Computed values

According to DFT (r2SCAN), orthorhombic Co3PdGa4 (Pmmm, no. 47) has a largest on-site spin moment (sphere-integrated) of 1.14 Bohr magnetons.
At the hybrid DFT (HSE06) level, tetragonal Hg2GeS4 (I-42m, no. 121) shows a computed band-gap energy of 2.0 eV.
At the r2SCAN+rVV10 level, triclinic C16H15NO3S2 (P-1, no. 2) shows an electron occupation of the 2p subshell per nitrogen atom of 3.7, a band center ε_2p − E_VBM of occupied N states of -5.98 eV, an electron occupation of the 3p subshell per sulfur atom of 2.6 and a band center ε_3p − E_VBM of occupied S states of -5.07 eV.
According to DFT (r2SCAN), MnNi12In3 (P4/mmm) has an electron occupation of the 3d subshell per manganese atom of 5.7, a manganese 3d band centre (filled states only, Fermi level at zero) of -2.55 eV, an electron occupation of the 3d subshell per nickel atom of 8.9, a nickel 3d band centre (filled states only, Fermi level at zero) of -1.84 eV, an electron occupation of the 5s subshell per indium atom of 1.3 and an indium 5s band centre (filled states only, Fermi level at zero) of -6.72 eV.
According to r2SCAN+rVV10, AlInN2(100) (Pmc21) [wurtzite (11-20)] covered by CdS(110) (F-43m) has an ideal work of separation of 1.17 J/m^2, a shortest nearest-neighbour distance across the interface of 2.21 Å and a potential step due to the interface dipole of 0.272 eV.
At the DFT (r2SCAN) level, hexagonal YV6Sn4Ge2 (P6/mmm, no. 191) shows a density of states at the Fermi level of 0.46 per eV per atom.
At the r2SCAN shifted to the HSE06 gap level, orthorhombic CsNaHfO3 (Cmcm, no. 63) shows a photon energy at which the direct absorption coefficient reaches 1 μm⁻¹ of 6.12 eV, a computed offset of the absorption onset above the band gap of 0.70 eV, a photon energy at which the direct absorption coefficient reaches 10 μm⁻¹ of 6.63 eV, a direct contribution to the absorption coefficient at 589 nm of 0.00 per μm and a maximum theoretical PV efficiency for a 0.5-micrometer-thick absorber (direct absorption only) of 0.0 %.
At the TM level, the Pt_{Ni} defect in tetragonal TiNiAl5 (P4/mmm, no. 123) (1 in 4) shows a density of states within about 0.4 eV of the Fermi energy of 0.475 states/eV per atom.